Task: estimate the r2SCAN+rVV10 result for C5H12ClN (P2_1/c).
Answer: E_hull 145 meV per atom, energy of cohesion 4.04 eV/atom and ρ 1.22 g/cc

Task: estimate the r2SCAN meta-GGA result for paradamite (Zn2(AsO4)(OH)).
Answer: As 4p orbital occupancy per atom 1.2, As 4p-band center vs. VBM (occupied states) -4.83 eV, O 2p orbital occupancy per atom 5.1 and O 2p-band center vs. VBM (occupied states) -2.79 eV

Q: What does r2SCAN meta-GGA give for La3BiO6 (R-3)?
A: The E_form is -3.05 eV/atom.

Task: estimate the r2SCAN+rVV10 result for AlPS4 (P-42c).
Answer: compression modulus 20 GPa